Calculated properties

r2SCAN+rVV10 with HSE06 band edges gives P42/mnm NiF2(101) on P63/mmc BaNiO3(10-10) a VBO (NiF2 relative to BaNiO3) of -1.14 eV and a CBO (NiF2 relative to BaNiO3) of 1.65 eV.

SOGGA predicts that NbW3 (P4/mmm) has a minimum optical phonon frequency ω_min at the Γ point (imaginary modes negative) of 132.9 cm-1.

r2SCAN+rVV10 gives the (011) face of Pd4Te3I4 (P-1) a semilocal electron affinity χ = E_vac − E_C of 4.90 eV and a surface semi-local DFT ionization potential (IP) of 5.65 eV.

r2SCAN+rVV10 gives Si3N4(10-10) [P6_3/m] grown on AlAs(110) [F-43m] an interfacial work of separation of 1.76 J m⁻², a shortest interfacial contact distance of 1.85 Å and an interfacial dipole of 1.75 eV.

HSE06 predicts that TaAs2 (C2/m) (+1% (001) biaxial strain) has a computed bandgap energy of 0.00 eV.

HSE06 gives the Be(B)-Be(B) associate in c-BN (remark: a level of Be_B–Be_B(0) may be missing) a pair binding energy for (Be(B)-Be(B))^{0} formed from Be(B)^{-} + Be(B)^{-} + 2 h⁺ (positive if bound) of 0.81 eV.

r2SCAN predicts that Cd on ZnSe(110) has an energy per unit interface area of 0.05 J m⁻².

HSE06 gives ZnInAsSe (R3m) a net magnetic moment μ of 0.00 μB/atom.